{"compound": "orthorhombic Hg9Rh12Ru3Pr4B8", "space_group": "No. 65", "method": "DFT (r2SCAN)", "volume of the unit cell (Z = 2) [Å³]": 1178}
{"compound": "SnSi5", "space_group": "P3m1", "method": "DFT-LDA", "volume of the unit cell (6 atoms) [Å³]": 130.0, "volume per atom [Å³]": 21.67}
{"compound": "orthorhombic Be3Co", "space_group": "No. 71", "method": "DFT (r2SCAN)", "volume of the unit cell (8 atoms) [Å³]": 64.96}
{"compound": "FeSe", "space_group": "Fm-3m", "method": "rev-vdW-DF2", "remark": "not the ground state", "volume of the unit cell (Z = 4) [Å³]": 130.9}